cesium iodate in R3m, temperature: 300 by Boltzmann equation in the hybrid HSE06 -> mean relative phonon linewidth at 300 K (BTE, HSE06) 9.40 %
strontium orthoborate in R3̄c, temperature: 300 by Boltzmann equation in the hybrid HSE06 -> mean relative phonon linewidth at 300 K (BTE, HSE06) 8.46 %